Calculated properties

crystal & space group & functional & result \\
\hline
Fe1 Ni1 Te2 & P-4m2 & r2SCAN+rVV10 & maximum spin moment within an atomic sphere 3.03 μB \\
Co1 Ge1 O4 Zn1 & P4_122 & r2SCAN+U & maximum spin moment within an atomic sphere 2.59 μB; energy difference E_non-AM − EAM between the most stable non-altermagnetic and altermagnetic orders -2.8 meV per magnetic atom \\
Cr1 Ni1 Se2 & P2_1/c & r2SCAN+rVV10 & maximum spin moment within an atomic sphere 3.03 μB; energy difference E_non-AM − EAM between the most stable non-altermagnetic and altermagnetic orders -69 meV per magnetic atom \\
Ca1 Ni1 O9 P2 Sn1 & Pnma & r2SCAN+U & maximum spin moment within an atomic sphere 1.73 μB; average spin splitting in the highest 1 eV of occupied states 0.010 eV; splitting between spin-up and spin-down bands averaged over the bottom 1 eV of empty states 0.019 eV; energy difference E_non-AM − EAM between the most stable non-altermagnetic and altermagnetic orders 0.0 meV per magnetic atom \\
Ce3 Mn1 S8 Tl4 & R-3m & r2SCAN+rVV10 & maximum spin moment within an atomic sphere 4.44 μB \\
As2 Ca1 Mn1 Rh1 & I-4m2 & DFT (r2SCAN) & maximum spin moment within an atomic sphere 3.62 μB \\
Rh2CrIn & Fm-3m & DFT (r2SCAN) & maximum spin moment within an atomic sphere 3.16 μB \\
NpGa4 & Imma & DFT (r2SCAN) & maximum spin moment within an atomic sphere 3.65 μB \\
Al4 Ir2 Rh1 Ti1 & R-3m & DFT (r2SCAN) & maximum spin moment within an atomic sphere 1.06 μB \\
L12 CrPd3 & - & DFT (r2SCAN) & maximum spin moment within an atomic sphere 3.43 μB \\
F5 Fr2 Mn1 & P4/mmm & r2SCAN+U & maximum spin moment within an atomic sphere 3.29 μB \\
Fr2NaCuF6 & Fm-3m & DFT (r2SCAN) & maximum spin moment within an atomic sphere 1.21 μB \\